When TiNi4Zn5 (P4/mmm, tetragonal) is calculated with r²SCAN, the nearest neighbours (Ni–Zn) is 2.47 Å and the nearest neighbours (Ti–Ti) is 2.76 Å.

We ran HSE06 on TaGe2 (P6222) (+2.25% shear strain between [0001] and [1-100]) (remark: without LO-TO splitting) and found that its highest zone-center phonon is 256 cm⁻¹.